First-principles data

GGA-PBE predicts that Er3NiAl6 (space group Cmcm) has a unit-cell volume (Z = 4) of 799.6 Å³.
PET-OMAD-S (machine-learned potential) predicts that Si₄Ge₃C (space group P4̄3m) has a unit-cell volume of 143.2 Å³ and a number of atoms in the cell of 8.